DFT results

At the HSE06 on a learned potential's paths level, Ca migration by the vacancy mechanism in Ca2Hf7O16 (space group R-3) (charge: 2, path: the easiest) shows a diffusion barrier of 1.26 eV. According to r2SCAN on a learned potential's paths, Co migration by the vacancy mechanism in MgCo6Ge6 (space group P6/mmm) (path: the easiest) has a diffusion barrier of 1.45 eV. According to r²SCAN, F diffusing interstitially in tin(IV) oxide (SnO2) (rutile, q = -1) (remark: this method missed its lab check) has a barrier height for migration in the [0 0 1] direction of 0.09 eV. According to r²SCAN, He diffusing interstitially in aluminium arsenide (AlAs) (zinc-blende, q = 0) has a ΔE_m for three-dimensional migration of 0.74 eV. According to HSE, Ge migration by the interstitial mechanism in ZnO (space group P63mc) (wurtzite, charge +4) (remark: In r2SCAN a form with the displaced host atom further from the guest, or the host further rearranged, lies up to 0.5 eV below the lowest compact form) has a migration energy barrier E_m parallel to the (0 0 1) plane of 1.65 eV. According to r²SCAN, W migration by the interstitial mechanism in BAs (space group F-43m) (zinc-blende, charge 0) (remark: In r2SCAN the search met a form with two or more host atoms on other elements' sites, 2.8 eV under the path's top) has a ΔE_m for 3D migration of 3.42 eV. According to HSE, B diffusing interstitially in magnesium monoxide (MgO) (rock-salt, q = -1, unpaired electrons: 2) (remark: this method missed its lab check) has a ΔE_m for three-dimensional migration of 3.11 eV. At the RPA+ on r2SCAN's orbitals level, La diffusing interstitially in carborundum (SiC) (3C, q = +3) (remark: this method missed its lab check) shows a ΔE_m for three-dimensional migration of 3.22 eV. According to RPA+ on r2SCAN's orbitals, Cl diffusing interstitially in germanium(IV) oxide (GeO2) (α-quartz, q = +1) (remark: this method missed its lab check) has a barrier height for migration in the [0 0 1] direction of 0.91 eV. At the RPA+ on r2SCAN's orbitals level, Li diffusing interstitially in scandium sesquioxide (Sc2O3) (bixbyite, q = +1) (remark: this method missed its lab check) shows a ΔE_m for three-dimensional migration of 0.54 eV. According to r²SCAN, He diffusing interstitially in zinc monosulfide (ZnS) (zinc-blende, q = 0) (remark: this method missed its lab check) has a ΔE_m for three-dimensional migration of 0.71 eV. According to HSE, K diffusing interstitially in boron nitride (BN) (space group P6_3/mmc) (hexagonal, q = +1) has a migration energy barrier E_m parallel to the (0 0 1) plane of 0.19 eV. According to r2SCAN on a learned potential's paths, Zr vacancy hopping in Zr3TiCu2 (space group P4mm) (path: the easiest) has a diffusion barrier of 0.60 eV. According to r²SCAN, vacancy-assisted diffusion of substitutional Ge on Al sites in aluminum(III) oxide (Al2O3) (corundum, q = -2) (remark: this method missed its lab check) has an energy barrier for diffusion within the (0 0 1) plane of 2.31 eV. At the RPA+ on HSE06's orbitals level, Al migration by the interstitial mechanism in Si3N4 (β-phase, charge +3) (remark: this method missed its lab check) shows a barrier height for migration in the [0 0 1] direction of 0.27 eV. According to HSE, Ar diffusing interstitially in titanium(IV) oxide (TiO2) (space group P4_2/mnm) (rutile, q = 0) (remark: In r2SCAN a form with the displaced host atom further from the guest, or the host further rearranged, lies up to 0.3 eV below the lowest compact form) has a ΔE_m ([0 0 1] direction) of 1.00 eV. At the HSE level, Fe migration by the interstitial mechanism in AlN (space group P63mc) (wurtzite, charge 0, unpaired electrons: 2) (remark: 2 of the search's elastic bands or relaxations gave no result, which could hide a lower path) shows a migration energy barrier E_m parallel to the (0 0 1) plane of 1.08 eV. At the r2SCAN on a learned potential's paths level, Ca diffusing interstitially in Ca3Al2Ge2 (space group Immm) (path: the easiest) shows a diffusion barrier of 0.13 eV. According to RPA+ on r2SCAN's orbitals, Ca migration by the interstitial mechanism in CdTe (zinc-blende, charge +2) (remark: this method missed its lab check) has a ΔE_m for three-dimensional migration of 1.08 eV.